First-principles data

r2SCAN meta-GGA run on rhombohedral SrMg₂Au₄Zn (space group R3̄m, No. 166) finished: real part of the relative permittivity at 633 nm = -10, Im(ε) at 633 nm = 25
r2SCAN meta-GGA run on orthorhombic HfZr₂Pt (space group Imm2, No. 44) finished: real part of the relative permittivity at 633 nm = -6.2, Im(ε) at 633 nm = 22